Computed values

Mo2WGa3O12 (space group C2/m) was studied in PBEsol, where its conventional cell volume (Z = 2) equals 381.4 Å³ and its volume per atom equals 10.59 Å³.
CaLaPd2As2 (space group C2/m) was studied in PBEsol, where its conventional cell volume (12 atoms) equals 254.3 Å³ and its volume per atom equals 21.19 Å³.
Within rVV10, C2H4N2S2 (space group P21/c) is found to have a conventional cell volume of 244.2 Å³ and a number of atoms in the cell of 20.
Ag2Ca2SbAs (space group Pmm2) was studied in MACE-MPA-0 (machine-learned potential), where its conventional cell volume equals 150.3 Å³ and its number of atoms in the cell equals 6.
Within PET-OMat-S (machine-learned potential), CsCl-type GdAg is found to have a conventional cell volume (2 atoms) of 50.09 Å³.
CuCdHf2O6 (space group R3) was studied in PBEsol, where its conventional cell volume (hexagonal axes, Z = 3) equals 360.8 Å³.
Sr2MgH6 (space group P-3m1) was studied in r²SCAN, where its conventional cell volume equals 108.5 Å³ and its number of formula units Z equals 1.
Ba5Bi2O2 (space group P4/mmm) was studied in SCAN, where its conventional cell volume equals 308.1 Å³, its number of atoms in the cell equals 9 and its volume per atom equals 34.23 Å³.
Within PET-MAD-S 1.6 (machine-learned potential), Nb2W2Mo (space group C2/m) is found to have a conventional cell volume (10 atoms) of 167.0 Å³.
Within PET-OMat-S (machine-learned potential), NbVRh4Sn2 (space group Cmmm) (remark: not the ground state) is found to have a conventional cell volume (16 atoms) of 256.0 Å³.
Within vdW-DF3-opt1, SrTiPt2Ga (space group I-4m2) is found to have a conventional cell volume (10 atoms) of 197.7 Å³.
Within r2SCAN+D3, Pb3(B3O7)(NO3) (space group Pnma) is found to have a conventional cell volume (68 atoms) of 907.1 Å³.
Within PBE+D3, MnP-type cobalt monophosphide is found to have a conventional cell volume of 88.56 Å³ and a number of formula units Z of 4.
Within r²SCAN, Sc2NiSi (space group P21/m) is found to have a conventional cell volume of 139.9 Å³ and a number of atoms in the cell of 8.
EuAl2Si2 (space group P-3m1) was studied in PET-OMat-S (machine-learned potential), where its conventional cell volume equals 107.4 Å³ and its number of atoms in the cell equals 5.
Within MACE-MPA-0 (a learned potential that was trained on PBE), at its own relaxed structure and not DFT's, Ni2MnIn (space group Fm-3m) is found to have a conventional cell volume (16 atoms) of 224.5 Å³.